DFT results

At the r²SCAN level, Cu₆SrGe₂ (space group P4/mmm) shows a reflectivity at 450 nm of 54 %, a reflectivity at 550 nm of 61 %, a reflectivity at 633 nm of 63 % and a reflectivity at 650 nm of 63 %. At the r²SCAN level, Zn₃Ca₄ (space group R3̄m) shows a reflectivity at 450 nm of 48 %, a reflectivity at 550 nm of 61 %, a reflectivity at 633 nm of 67 % and a reflectivity at 650 nm of 69 %. At the r²SCAN level, SrAl3Ge (space group I4mm) shows a reflectivity at 450 nm of 55 %, a reflectivity at 550 nm of 60 %, a reflectivity at 633 nm of 56 % and a reflectivity at 650 nm of 56 %. At the r²SCAN level, RuTi₆Te₂ (space group P6̄2m) shows a reflectivity at 450 nm of 53 %, a reflectivity at 550 nm of 52 %, a reflectivity at 633 nm of 57 % and a reflectivity at 650 nm of 58 %. At the r²SCAN level, HfPt7Si2 (space group I4/mmm) shows a reflectivity at 450 nm of 56 %, a reflectivity at 550 nm of 56 %, a reflectivity at 633 nm of 54 % and a reflectivity at 650 nm of 53 %. According to r²SCAN, RuVNbTa (space group F4̄3m) has a reflectivity at 450 nm of 59 %, a reflectivity at 550 nm of 64 %, a reflectivity at 633 nm of 65 % and a reflectivity at 650 nm of 63 %. At the r²SCAN level, Pt₂Ba₆S (space group R3̄) shows a reflectivity at 450 nm of 14 %, a reflectivity at 550 nm of 27 %, a reflectivity at 633 nm of 34 % and a reflectivity at 650 nm of 37 %. At the r²SCAN level, Au₄La (space group I4/mmm) shows a reflectivity at 450 nm of 41 %, a reflectivity at 550 nm of 60 %, a reflectivity at 633 nm of 69 % and a reflectivity at 650 nm of 69 %. At the r²SCAN level, SnAu₃Mg₄ (space group R3̄m) shows a reflectivity at 450 nm of 82 %, a reflectivity at 550 nm of 87 %, a reflectivity at 633 nm of 88 % and a reflectivity at 650 nm of 88 %. According to r²SCAN, InPdTb (space group P6̄2m) has a reflectivity at 450 nm of 50 %, a reflectivity at 550 nm of 48 %, a reflectivity at 633 nm of 49 % and a reflectivity at 650 nm of 50 %. At the r2SCAN+rVV10 level, ordered LaTe₀.₂₅S₀.₇₅ (space group P6₃/mmc) shows a reflectivity at 450 nm of 20 %, a reflectivity at 550 nm of 13 %, a reflectivity at 633 nm of 53 % and a reflectivity at 650 nm of 58 %. At the r²SCAN level, PtCu2Zn6 (space group P-3m1) shows a reflectivity at 450 nm of 64 %, a reflectivity at 550 nm of 63 %, a reflectivity at 633 nm of 70 % and a reflectivity at 650 nm of 72 %. At the r2SCAN+rVV10 level, Sr2CaInN (space group P4/mmm) shows a reflectivity at 450 nm of 29 %, a reflectivity at 550 nm of 27 %, a reflectivity at 633 nm of 26 % and a reflectivity at 650 nm of 26 %. According to r²SCAN, LiMo6S8 (space group R-3) has a reflectivity at 450 nm of 42 %, a reflectivity at 550 nm of 38 %, a reflectivity at 633 nm of 41 % and a reflectivity at 650 nm of 42 %. At the r²SCAN level, ZnMg₆Sb (space group Amm2) shows a reflectivity at 450 nm of 81 %, a reflectivity at 550 nm of 80 %, a reflectivity at 633 nm of 77 % and a reflectivity at 650 nm of 76 %. According to r²SCAN, La5Mg2Ru3 (space group I213) has a reflectivity at 450 nm of 58 %, a reflectivity at 550 nm of 56 %, a reflectivity at 633 nm of 55 % and a reflectivity at 650 nm of 55 %. According to r²SCAN, Zr4TaIn3 (space group I4/mmm) has a reflectivity at 450 nm of 52 %, a reflectivity at 550 nm of 57 %, a reflectivity at 633 nm of 58 % and a reflectivity at 650 nm of 58 %. According to r²SCAN, Sc2ZnSi2 (space group C2/m) has a reflectivity at 450 nm of 49 %, a reflectivity at 550 nm of 48 %, a reflectivity at 633 nm of 48 % and a reflectivity at 650 nm of 48 %. At the r2SCAN+rVV10 level, Sr7Sb3O2 (space group I4/mmm) shows a reflectivity at 450 nm of 33 %, a reflectivity at 550 nm of 24 %, a reflectivity at 633 nm of 17 % and a reflectivity at 650 nm of 16 %. According to r²SCAN, Sn₃ZnAg₁₂ (space group P4/mmm) has a reflectivity at 450 nm of 59 %, a reflectivity at 550 nm of 75 %, a reflectivity at 633 nm of 86 % and a reflectivity at 650 nm of 87 %. At the r²SCAN level, ErRhSn (space group P-62m) shows a reflectivity at 450 nm of 47 %, a reflectivity at 550 nm of 47 %, a reflectivity at 633 nm of 44 % and a reflectivity at 650 nm of 44 %. At the r²SCAN level, Y₆CP₂Se₃ (space group C2/m) shows a reflectivity at 450 nm of 27 %, a reflectivity at 550 nm of 25 %, a reflectivity at 633 nm of 21 % and a reflectivity at 650 nm of 19 %. According to r²SCAN, IrNiSc₂ (space group P4/mmm) has a reflectivity at 450 nm of 34 %, a reflectivity at 550 nm of 37 %, a reflectivity at 633 nm of 52 % and a reflectivity at 650 nm of 55 %. According to r²SCAN, ZnRu₂MgY₄ (space group R3̄m) has a reflectivity at 450 nm of 45 %, a reflectivity at 550 nm of 49 %, a reflectivity at 633 nm of 43 % and a reflectivity at 650 nm of 44 %.